Calculated properties

Calculations on tetragonal Ta₅V₃ [#123] (+1% isotropic strain within the (001) plane) with DFT (r2SCAN) yield a volume of 16.5 Å³ per atom.
With r2SCAN+rVV10, we obtain for orthorhombic Ag₂AsSSe₂ [#36] a density of states at the Fermi energy of 0.27 per eV per atom.
With r2SCAN+rVV10, we obtain for monolayer MoTe2 on VSe2 a rigid work of separation of 0.312 J m⁻², an interfacial spacing of 3.57 Å, a work function Φ of the contact of 5.194 eV and a sheet-induced vacuum level shift of -0.300 eV.
Calculations on hexagonal AgP₂Rb₅ [#194] with r2SCAN with spin–orbit coupling yield a VB spin splitting of 0.00 meV, a valence-band spin-splitting strength α_v of 0.00 eV Å, a conduction-band spin splitting of 0.00 meV and a conduction-band spin-splitting coefficient α of 0.00 eV Å.
With DFT (r2SCAN), we obtain for cubic Ni₄Sn₁₂Y [#204] (remark: metallic, and in good metals electrons carry most of the heat) a bulk/shear modulus ratio of 2.80, a compressional wave velocity of 3.97 km s⁻¹, a transverse sound velocity of 1.95 km s⁻¹, a mean sound speed of 2.19 km s⁻¹, a Θ_D of 231 K and a minimal lattice thermal conductivity (k_min) of 0.55 W/(m·K).
Calculations on hexagonal Mo₃Se₃Tl [#176] with DFT (r2SCAN) yield a mean Bader charge on thallium atoms of 0.63 e, a mean Bader charge on molybdenum atoms of 0.65 e and a mean Bader charge on selenium atoms of -0.86 e.
Calculations on La2Ag3Au [Pmm2] with DFT (r2SCAN) yield a volume of 24.6 Å³ per atom.
With DFT (r2SCAN), we obtain for monoclinic Fe₂Pd₈Te [#12] (remark: metallic, and in good metals electrons carry most of the heat) a bulk/shear modulus ratio of 3.93, a compressional wave velocity of 4.40 km s⁻¹, a transverse sound velocity of 1.92 km s⁻¹, a mean sound speed of 2.17 km s⁻¹, a Θ_D of 260 K and a minimal lattice thermal conductivity (k_min) of 0.74 W/(m·K).
In the lab, SrHfO3 (monoclinic) shows a formation enthalpy of -1783.6 kJ/mol (298 K). With DFT (r2SCAN), we obtain for tetragonal strontium hafnate [#140] a formation energy per atom of -3.65 eV/atom.
Calculations on triclinic As₂CsH₂O₈Sc [#2] with DFT (r2SCAN) yield a 44 component of the elastic stiffness tensor in Voigt notation of 28.7 GPa, a 55 component of the elastic stiffness tensor in Voigt notation of 20.8 GPa, a 66 component of the elastic stiffness tensor in Voigt notation of 22.7 GPa, a 14 component of the elastic stiffness tensor in Voigt notation of 4.3 GPa, a 15 component of the elastic stiffness tensor in Voigt notation of 2.0 GPa and a 16 component of the elastic stiffness tensor in Voigt notation of 2.8 GPa.
Calculations on Fm-3m Ag(111) on Pm-3m TmIn3(111), fit 3 with r2SCAN+rVV10 yield a work of separation of 1.82 J m⁻², a shortest nearest-neighbour distance across the interface of 2.73 Å and a contact potential difference (CPD) of 0.550 eV.
With r2SCAN+D4, we obtain for triclinic Ge₁₆S₄₈Si₁₅Zr [#1] a G-modulus of 12 GPa and a modulus of elasticity in tension of 29 GPa.
With MACE-MPA-0 (machine-learned potential), we obtain for triclinic B₃KS₅ [#1] (uniaxial strain ε = +2.4% along [010]) an E(ε) − E(0) of 4.049 meV atom⁻¹ and a uniaxial stress (tension positive) of 2.514 GPa.
With DFT (r2SCAN), we obtain for monoclinic Ni₂RhSi₂ [#12] a ħω_p of 3.10 eV, a v_F,rms of 3.29 ×10⁵ m/s, a resistivity–mean free path product (ρλ) of 19.1 ×10⁻¹⁶ Ω m², a lowest plasma frequency ω_p of 2.05 eV, a ħω_p (max) of 3.93 eV and a ρ × λ (best axis) of 12.7 ×10⁻¹⁶ Ω m².
In the lab, Si (P63/mmc) shows a = 3.8, c = 6.28 Å (δ-Si, α-La type, decompressed from β-Si). In the lab, Si (diamond type, Fd-3m) shows a density of 2.33 g/cm³. Calculations on hexagonal diamond silicon with hybrid DFT (HSE06) yield a mass density of 2.328 g/cm³, a mean NN distance of 2.348 Å, a lattice parameter along the a axis of 3.825 Å, a c-axis length of 6.324 Å and a shortest distance between silicon and a neighbouring atom of 2.348 Å.
Calculations on mobile holes (h⁺) in hexagonal N₇Si₄SrY [#186] with r2SCAN with spin–orbit coupling yield a peak thermoelectric power factor per relaxation time at 300 K of 18 ×10¹⁰ W/(m K² s), a peak thermoelectric power factor per relaxation time at 600 K of 29 ×10¹⁰ W/(m K² s) and a peak thermoelectric power factor per relaxation time at 900 K of 36 ×10¹⁰ W/(m K² s).
With DFT (PBEsol), we obtain for tetragonal CaNRh [#123] a formation energy per atom of -0.67 eV/atom.
With hybrid DFT (HSE06), we obtain for the H interstitial (Hᵢ) in β-silver metavanadate [#8] a (+/0) thermodynamic transition level above the valence band edge of 1.20 eV and a (+/0) thermodynamic transition level below the conduction band edge of 1.65 eV.
Calculations on CaGa2N2 [P-6m2] with DFT (r2SCAN) yield a net spin moment of 0.00 μB/atom.
With DFT (r2SCAN), we obtain for the triclinic NaO₅PTe (001) surface [#2] (O-terminated, with Na beneath, from the bulk band edges) an E_vac − E_CBM of 2.82 eV.
Calculations on orthorhombic Pt₅Ti₂V [#72] with DFT (r2SCAN) yield a density of states at the Fermi energy of 0.64 per eV per atom.
Calculations on trigonal Ag₂GaMgZn [#156] with DFT (r2SCAN) yield a Zn quadrupolar coupling constant C_Q (absolute value) of 18.3 MHz, a position of the highest-frequency peak in the zinc NQR spectrum of 5.50 MHz, a V_zz(Ga) of -7.35 ×10²¹ V/m², a η_Q(Ga) of 0.00, a Ga quadrupolar coupling constant C_Q (absolute value) of 30.4 MHz and a position of the highest-frequency peak in the gallium NQR spectrum of 15.2 MHz.
Calculations on monoclinic LaMnNbO₆Sr [#7] with r2SCAN+U yield a net spin moment of 0.00 μB/atom.
With r2SCAN shifted to the HSE06 gap, we obtain for Li4TiTcO6 [C2] a RI (λ = 589 nm, ⊥ ab plane) of 2.07, a refractive index along the b axis at 589 nm of 2.23 and a refractive index for 589 nm light polarised parallel to the a-axis of 2.24.
Calculations on triclinic VO(SO₄)·6H₂O [#2] with r2SCAN+U+rVV10 yield a bulk modulus B of 29 GPa.
Calculations on hexagonal Ba₄Nb₂O₉ [#176] with hybrid DFT (HSE06) yield a lattice parameter along the a axis of 6.075 Å, a c-axis length of 16.50 Å, a mass density of 5.534 g/cm³ and a mean NN distance of 2.143 Å.
Calculations on the 4H-SiC(0001)/ErGa₃ interface with DFT (r2SCAN) yield an interfacial energy per unit area (γ_int) of 1.66 J m⁻².
With HSE06 with spin–orbit coupling, we obtain for mobile holes (h⁺) in tetragonal AlHf₂Pt₂Sb [#122] a peak thermoelectric power factor per relaxation time at 300 K of 9.3 ×10¹⁰ W/(m K² s), a peak thermoelectric power factor per relaxation time at 600 K of 21 ×10¹⁰ W/(m K² s) and a peak thermoelectric power factor per relaxation time at 900 K of 29 ×10¹⁰ W/(m K² s).
With r2SCAN+rVV10, we obtain for C12H6Cl2N4O5 [P-1] a hole eff. mass (13° from [11̄0]) of 3.0 m_e and a m* of holes at 18° from the normal to (001) of 10 m_e.
Calculations on orthorhombic BaBeCaSb₂ [#36] (at a pressure of 1.5 GPa) with r2SCANh+SOC yield a volume of 29.0 Å³ per atom.
Calculations on monoclinic ordered In₀.₅Ga₀.₅F₂ [#15] with DFT (r2SCAN) yield a volume of 14.2 Å³ per atom.
With DFT (r2SCAN), we obtain for orthorhombic In₅Rh₆Zn [#65] a product of resistivity and electron mean free path along the least favourable axis of 22.5 ×10⁻¹⁶ Ω m².